tetragonal Ta5Pd (P4/mmm) | PET-OMat-S (machine-learned potential) | polycrystalline shear modulus in the Voigt-Reuss-Hill approximation: 48.99 GPa | Young's modulus E in the Hill approximation: 135.2 GPa | elastic stiffness coefficient c11: 236.7 GPa | elastic stiffness coefficient c12: 180.6 GPa | elastic stiffness coefficient c13: 159.8 GPa | elastic stiffness coefficient c33: 226.9 GPa
hexagonal Hf3Cu2In3 (P-62m) | r²SCAN | K_0: 117 GPa
RbY2CuS4 (Cmcm) | r²SCAN | strongest IR peak position: 243 cm-1 | band strength A of the most intense IR absorption: 866 km/mol | infrared intensity sum: 3326 km/mol | highest LO frequency of the IR-active modes: 338 cm-1
monoclinic Ag4Hg2Sn2SeS3Te4 (Cm), at 2 GPa | HSE | theoretical minimum vertical band gap: 0.797 eV
tetragonal Ba6As3O2 (I4/mmm) | r²SCAN+rVV10 | elastic shear modulus: 16.5 GPa | E: 43.7 GPa | Poisson's ratio ν: 0.32 | density ρ: 5.10 g/cm3 | bulk modulus under hydrostatic loading: 41.4 GPa | universal anisotropy index A^U: 0.53
tetragonal Sr2RuNbO6 (I4/m), evaluated at temperature T = 600 K | r²SCAN | phononic part of the thermal conductivity: 2.4 W m-1 K-1 | lattice thermal conductivity without isotope scattering: 2.4 W m-1 K-1 | κ_lat (grain size 100 nm): 2.3 W m-1 K-1 | lattice thermal diffusivity: 0.77 mm²/s | constant-volume heat capacity: 3.10 MJ/(m³ K) | mode-heat-capacity-weighted average anharmonic linewidth as a percentage of frequency: 6.2
orthorhombic Mn2Pd5Al (Pbam) | r²SCAN+SOC | spin contribution to the magnetization: 0.92 T
orthorhombic AgAuP4 (Cmmm) | r²SCAN | interband contribution to ε_2 at 3 eV: 8.8 | interband contribution to ε_2 at 5 eV: 11